First-principles data

Cs2PdI4 [I4/mmm] / r2SCAN meta-GGA / magnetic moment: 0.0 μB per atom
orthorhombic Fe₂O₅As [Pnnm, orthorhombic] / r²SCAN+U / magnetic moment: 0.0 μB per atom
hexagonal Ga₂Ba₂I [P6₃/mmc, hexagonal] / r²SCAN+rVV10 / magnetic moment: 0.0 μB per atom
orthorhombic Rh₄U₃Ge₄ [Immm, orthorhombic] / GGA-PBEsol / magnetic moment: 0.0 μB per atom
tetragonal GaCr₃N [P-4m2, tetragonal] / r2SCAN meta-GGA / magnetic moment: 0.0 μB per atom
trigonal VTiS₄ [P-3m1, trigonal] / PBE+D3(BJ) / magnetic moment: 0.1 μB per atom
tetragonal Hg₄LiPo₅ [I-4, tetragonal] / r²SCAN+rVV10 / magnetic moment: 0.0 μB per atom
KNa2TlBr4 [Imma] / r2SCAN meta-GGA / magnetic moment: 0.0 μB per atom
orthorhombic AgK₂Sb [Cmcm, orthorhombic] / r²SCAN+rVV10 / magnetic moment: 0.0 μB per atom
monoclinic AlSiS₄ [C2/m, monoclinic] / r2SCAN meta-GGA / magnetic moment: 0.0 μB per atom
trigonal Mo₂AsTeSe₃ [P-3m1, trigonal] / r²SCAN+D4 / magnetic moment: 0.0 μB per atom
orthorhombic VCrTeBr₃ [Pmm2, orthorhombic] / r²SCAN+U+rVV10 (remark: the magnetic order is undecided) / magnetic moment: 1.0 μB per atom